Simulation summary

[EAM (force field)] Fe2PtPdNi4 (P4/mmm): cell volume (8 atoms) = 95.20 Å³
[r2SCAN+rVV10] KNd2Co2Si2 (potassium neodymium cobalt silicide) (I4/mmm): cell volume = 353.4 Å³, number of formula units Z = 2, volume per atom = 25.24 Å³
[optB88-vdW] Ca-Y-Pt-In compound CaYPt4In2 (P-6m2): cell volume = 165.2 Å³, number of atoms in the cell = 8, volume per atom = 20.65 Å³
[GGA-PBEsol] ZrNbN2 (zirconium niobium nitride) (P4/mmm): cell volume (4 atoms) = 44.52 Å³, volume per atom = 11.13 Å³